With PET-OMAD-S+D3(BJ) (machine-learned potential), we obtain for tetragonal TlKTe2 (I4/mcm, no. 140) a Hill shear modulus of 14.68 GPa, an E_Hill of 36.62 GPa, an elastic stiffness coefficient c11 of 38.45 GPa, an elastic stiffness coefficient c12 of 14.52 GPa, an elastic stiffness coefficient c13 of 16.70 GPa and an elastic stiffness coefficient c33 of 46.19 GPa. With r2SCAN+U, we obtain for trigonal MnSrSeO6 (P312, no. 149) a slope of E_g versus pressure of 14.4 meV/GPa, a calculated volume deformation potential of the band gap a_V of -1.61 eV, a calculated hydrostatic deformation potential of the lowest direct gap (dE/d ln V) of -1.64 eV, a normalized volume derivative of the magnetic moment, (V/M)(dM/dV) of 0.29 and a B of 112 GPa. Calculations on a (100) slab of orthorhombic FeZnF4 (Cmmm, no. 65) (outermost layer F, subsurface ZnFeF2) with r2SCAN+U yield a displacement of surface fluorine atoms away from the middle of the slab of -0.05 Å. Calculations on trigonal PtMg7Ge2 (P3m1, no. 156) with r²SCAN yield a Drude plasma frequency of 3.56 eV, a r.m.s. Fermi speed of 6.79 ×10⁵ m/s, an electrical resistivity times electron MFP of 27.4 ×10⁻¹⁶ Ω m², a ħω_p,min of 3.28 eV, a ħω_p (max) of 3.70 eV and a resistivity × MFP along the best axis of 25.6 ×10⁻¹⁶ Ω m². Calculations on Ag3MgF7 (C2/m) with r²SCAN yield a hull distance of 74 meV per atom, a crystal binding energy relative to isolated atoms of 3.41 eV atom⁻¹ and a density of 5.44 g cm⁻³. Calculations on monoclinic VRu2O6 (Pc, no. 7) with r2SCAN+U (remark: the magnetic order is undecided) yield a magnetization M of 0.0 μB/atom. Calculations on a thin (010)-oriented layer of Zn5Pd (about 12 Å thick, with In for the outermost Zn) with HSE06 yield a vacuum work function of 3.7 eV. With r²SCAN, we obtain for a (103) slab of tetragonal MgTh (P4/nmm, no. 129) a vacuum work function of 3.5 eV. With r²SCAN, we obtain for orthorhombic vanadium hemicarbide an average interband ε₂ between 800 and 2500 nm of 45. Calculations on Li3CrPu2S6 (C2/m) with r²SCAN yield a hull distance of 54 meV per atom, a crystal binding energy relative to isolated atoms of 4.36 eV atom⁻¹ and a density of 5.26 g cm⁻³. Calculations on tetragonal AlRb2H5 (P4/mmm, no. 123) with r2SCAN shifted to the HSE06 gap yield a refractive index in the long-wavelength limit of 1.68, an electronic part of the relative permittivity (ε_el) of 2.81, a RI at 589 nm of 1.72, an optical anisotropy Δn in the long-wavelength limit of 0.049, an optical birefringence at 589 nm of 0.055 and an Abbe value of 24. With revPBE0, we obtain for monoclinic CsSbO2 (C2/c, no. 15) a calculated min. direct gap of 4.213 eV. With r2SCAN+rVV10, we obtain for InS (R-3m) (at 600 K) a median mean free path (MFP) of heat-conducting phonons of 26 nm, a median group velocity v_g of the heat carriers of 1.8 km s⁻¹ and a median τ of heat-carrying phonons of 15 ps. Calculations on Ho4Se3 (R-3m) with r2SCAN+rVV10 yield a ΔH_f of -1.7 eV atom⁻¹. Calculations on orthorhombic SnIn2Au2Ag7 (Imm2, no. 44) with r²SCAN yield an absorption cross section per unit volume of a small sphere in water from 400 to 700 nm of 18 μm²/μm³ and an absorption cross section per unit volume of a small sphere in water from 700 to 1350 nm of 2.8 μm²/μm³. With r²SCAN, we obtain for hexagonal InAuPr (P-62m, no. 189) a real part of the dielectric constant at a wavelength of 633 nm of 1.9 and an optical dielectric constant (imaginary part, 633 nm) of 24. Calculations on monoclinic AlTa (P2_1/m, no. 11) with r²SCAN yield a number of 5d electrons per tantalum atom in filled states of 4.2, a DOS-weighted average of E − E_F over occupied Ta 5d states of -2.13 eV, a number of 3p electrons per aluminum atom in filled states of 2.2 and a DOS-weighted average of E − E_F over occupied Al 3p states of -3.65 eV. With r2SCAN with HSE06 band edges, we obtain for H at an interstitial site in orthorhombic BaTi4O9 (BT4) (Pmmn, no. 59) a (0/+) level relative to the valence band maximum of 3.86 eV, a (0/+) level's depth below the conduction band minimum of 0.57 eV, a (-/0) level relative to the valence band maximum of 4.00 eV and a (-/0) level's depth below the conduction band minimum of 0.43 eV. Calculations on tetragonal Be3ZnSe4 (I-42m, no. 121) with AFQMC on the volume (with the RPA's size correction) yield a V_AFQMC of 18.32 Å3/atom, a ΔV/V (AFQMC − DFT) of -0.9 % and a bulk modulus K calculated with AFQMC of 79.7 GPa. Calculations on a Ga vacancy in monoclinic GaZnAgS3 (Cm, no. 8) with r2SCAN with HSE06 band edges yield a no. of unpaired electrons for defect charge +1 of 0.00, a no. of unpaired electrons for defect charge 0 of 1, a no. of unpaired electrons for defect charge -2 of 1 and a no. of unpaired electrons for defect charge -3 of 0.00. Calculations on Ge(100) with a PdH overlayer with r2SCAN with HSE06 band edges (remark: this method failed its lab check) yield an electron Schottky barrier of 0.60 eV and a hole Schottky barrier of 0.05 eV. Calculations on monoclinic Ga2Ca3N4 (C2/c, no. 15) with r²SCAN yield a bulk modulus of 117 GPa. Calculations on LiB3O5(100) with a CoSi2(110) overlayer with r2SCAN+rVV10 (remark: this method failed a lab check: work of separation) yield a work of separation per unit area of 0.546 J m⁻². With r2SCAN+rVV10, we obtain for C5H12ClN (P21/c) a number of 3p electrons per chlorine atom in filled states of 5.7 and a chlorine 3p band centre (filled states only, valence band top at zero) of -0.24 eV. With r²SCAN, we obtain for tetragonal AuPd14Cr (P4/mmm, no. 123) a Pd–Pd nearest-neighbor distance of 2.74 Å, a shortest Cr–Pd distance of 2.75 Å and a shortest Pd–Au distance of 2.78 Å. Calculations on trigonal Bi2Au2EuCa (P3m1, no. 156) with r2SCAN+rVV10 yield a calculated energy gap of 0.0 eV. Calculations on tetragonal Ni4Nb9Ge (I4/mcm, no. 140) with r²SCAN yield a density of states at the Fermi level of 0.93 per eV per atom. Calculations on AgGa2O2(PO4) (C2/c) with r2SCAN shifted to the HSE06 gap yield a refractive index in the long-wavelength limit of 1.73, an electronic part of the relative permittivity (ε_el) of 2.98, a RI at 589 nm of 1.75, an optical anisotropy Δn in the long-wavelength limit of 0.016, an optical birefringence at 589 nm of 0.016 and an Abbe value of 53. With r2SCAN+rVV10, we obtain for trigonal NaAsTeO6 (P321, no. 150) a bulk modulus of 137 GPa. Calculations on tetragonal In2CuY (I4/mmm, no. 139) with r²SCAN yield a product of resistivity and electron mean free path along the least favourable axis of 33.0 ×10⁻¹⁶ Ω m². With DD-r2SCANH, we obtain for rhombohedral Tb2H4Se (R-3m, no. 166) (remark: 4f levels left out) a calculated energy gap of 2.2 eV. Calculations on orthorhombic La4SbAs2S (Imma, no. 74) with r2SCAN+rVV10 yield an unscreened Drude plasma energy of 3.20 eV, a lowest plasmon energy of 0.98 eV, an above-plasmon transparency window width of 0.27 eV, a solar absorptance α_s (opaque) of 67 %, a T_lum (film thickness 10 nm) of 48 % and a bandwidth of hyperbolic dispersion of 0.00 eV.